MgO10P2V2 (C2/m)
functional: r2SCAN+U
calculated band gap Eg: 2.12 eV

ordered In0.5Al0.5P (P-4m2), chromium at the indium position, under the most favorable growth conditions for the defect
functional: r2SCAN with HSE06 band edges
formation energy ΔEf with the Fermi level at the center of the bandgap: 1.49 eV

PtS6Zr2 (P-3m1), +3% strain along the [1-100] axis, no transverse cell relaxation
functional: rVV10
ΔE vs. the undeformed cell: 8.605 meV atom⁻¹
uniaxial tensile stress (negative in compression): 4.131 GPa

Ge8Ni3Y4 (Pmm2)
functional: r²SCAN
ε′(633 nm): 3.4
imaginary dielectric function ε2(633 nm): 19